Simulation summary

Crystal, Space group, Method, Remark, Total energy with respect to the P4/mmm structure [meV atom⁻¹]
FeAu, #166, rSCAN, doubtful: it includes the strain energy of another functional's geometry, 108.7